Formula & Symmetry & Case & Method & Remark & Energy of formation [eV] \\
\hline
Ga$_6$Al$_2$NP$_7$ & No. 8 & neutral Al self-interstitial, supercell size: 48 atoms, reference: pure elements & r2SCAN+D3(BJ) & - & 4.0 \\
TaW$_2$Mo & No. 44 & neutral vacancy on the Mo sublattice, supercell size: 36 atoms, reference: pure elements & PET-OMAD-S (machine-learned potential) & - & 3.8 \\
Li$_4$LaAg$_5$ & No. 123 & neutral vacancy on the La sublattice, lanthanum chemical potential at its upper limit & r2SCAN & Another defect let the crystal relax to a form that is 5 meV per atom lower, so the crystal may be unstable, though in a metal so small a gain may come from the sampling of k-points & 0.8 \\
Ti2TaB6 & P-31m & neutral H interstitial, 27-atom cell, from the pure elements & HSE06 & doubtful: it includes the strain energy of another functional's geometry & 2.2 \\
ZrTi2Sn2S10 & P3m1 & neutral Zr-on-Ti antisite (site 2 of 2), 45-atom cell, from the pure elements & HSE06+D3(BJ) & doubtful: it includes the strain energy of another functional's geometry & -1.2 \\
MgScCu2Ga2 & P-3m1 & neutral Ga-on-Sc antisite, 36-atom cell, from the pure elements & N12 & doubtful: it includes the strain energy of another functional's geometry & 1.8 \\
chalcopyrite AgGaTe$_2$ & - & neutral vacancy on the Ag sublattice, silver chemical potential at its upper limit & r2SCAN+rVV10 & - & 0.3 \\
Ti$_2$Ir$_2$Co$_2$GaAl & No. 115 & neutral Co on the Ti site (site 2 of 2), supercell size: 32 atoms, reference: pure elements & r2SCAN & doubtful: it includes the strain energy of another functional's geometry & 2.2 \\
pyrite-type SiP$_2$ & No. 205 & neutral vacancy on the P sublattice, phosphorus chemical potential at its upper limit & r2SCAN & - & 1.7 \\
Hg$_3$Zn$_3$SeTe$_5$ & No. 6 & neutral Hg on the Zn site (site 2 of 3), supercell size: 24 atoms, reference: pure elements & LDA & doubtful: it includes the strain energy of another functional's geometry & 0.4 \\
Y$_2$ZnS$_4$ & No. 62 & neutral vacancy on the Zn sublattice, zinc chemical potential at its upper limit & r2SCAN & - & 4.3 \\
CaNiSi$_2$ & No. 63 & neutral vacancy on the Ni sublattice, nickel chemical potential at its upper limit & r2SCAN & - & 2.0 \\
NpSbSe & No. 129 & neutral vacancy on the Sb sublattice, supercell size: 24 atoms, reference: pure elements & r2SCAN & doubtful: it includes the strain energy of another functional's geometry & 0.8 \\
SrLaAuGe & No. 216 & neutral vacancy on the La sublattice, supercell size: 32 atoms, reference: pure elements & r2SCAN & - & 3.0 \\
PtCu$_6$ & No. 148 & neutral O in an interstitial position, 28-site supercell, μ_Cu at the Cu-rich limit & MACE-MPA-0 (machine-learned potential) & - & 0.0 \\
Sr$_2$AuBiO$_6$ & No. 12 & neutral Bi self-interstitial, supercell size: 50 atoms, reference: pure elements & r2SCAN+D3(BJ)-ATM & - & 2.0 \\
HfZrV$_4$ & No. 216 & neutral vacancy on the Hf sublattice, supercell size: 24 atoms, reference: pure elements & mBEEF & - & 3.2 \\
ZrTiSe$_3$Te & No. 6 & neutral Te on the Se site (site 4 of 6), supercell size: 24 atoms, reference: pure elements & r2SCAN+D3(BJ) & - & 0.8 \\
Nb$_2$Se$_3$ & No. 11 & neutral vacancy on the Se sublattice, lattice site 2e, (x, y, z) = (0.73, 0.25, 0.01), at the Se-rich chemical potential & r2SCAN & - & 3.2 \\
Zr$_6$MnSi$_2$ & No. 157 & neutral Mn self-interstitial, supercell size: 27 atoms, reference: pure elements & r2SCAN+rVV10 & - & 1.8 \\
Sr$_3$Sc$_2$O$_6$ & No. 139 & neutral vacancy on the Sc sublattice, scandium chemical potential at its upper limit & r2SCAN & - & 12.2 \\
Hf$_4$O & No. 148 & neutral vacancy on the O sublattice (site 2 of 2), 30-site supercell, μ_O at the O-rich limit & SevenNet-0 (machine-learned potential) & - & 5.5 \\
Ca$_2$Ir$_3$PdGe$_4$ & No. 115 & neutral Ge self-interstitial, supercell size: 30 atoms, reference: pure elements & r2SCAN+SOC & doubtful: it includes the strain energy of another functional's geometry & 2.2 \\
InGa$_3$Al$_3$N$_7$ & No. 160 & neutral vacancy on the N sublattice (site 4 of 7), supercell size: 42 atoms, reference: pure elements & PET-OMat-S (machine-learned potential) & - & 3.9 \\
CaRh$_6$As$_4$ & No. 187 & neutral vacancy on the As sublattice (6-fold site), supercell size: 33 atoms, reference: pure elements & PBEsol & - & 2.9 \\
BaSb$_3$ & No. 12 & neutral vacancy on the Sb sublattice, 8j, frac. coords. 0.14 0.22 0.8, μ_Sb at the Sb-rich limit & r2SCAN+rVV10 & - & 1.1 \\
LaCu$_2$O$_4$ & No. 15 & neutral vacancy on the O sublattice, oxygen chemical potential at its upper limit & r2SCAN & - & 2.5 \\
GaAl$_3$N$_4$ & No. 121 & neutral vacancy on the Al sublattice (site 1 of 2), supercell size: 40 atoms, reference: pure elements & MACE-MPA-0+D3(BJ) (machine-learned potential) & - & 8.9 \\
ScHf$_2$ZrN$_4$ & No. 10 & neutral vacancy on the Zr sublattice, supercell size: 32 atoms, reference: pure elements & HSE06 & doubtful: it includes the strain energy of another functional's geometry & 2.7 \\
CaPt3Al2 & P6/mmm & neutral Al vacancy, 36-atom cell, from the pure elements & PBEsol & - & 2.6 \\
2H-MoSe$_2$ & - & neutral vacancy on the Se sublattice, selenium chemical potential at its upper limit & r2SCAN & - & 2.9 \\
AgZnIn & No. 156 & neutral In on the Zn site, supercell size: 27 atoms, reference: pure elements & HSE06 & doubtful: it includes the strain energy of another functional's geometry & 0.0 \\